Calculated properties

LDA run on Sc2PS (P4/mmm, #123) finished: incompressibility = 115 GPa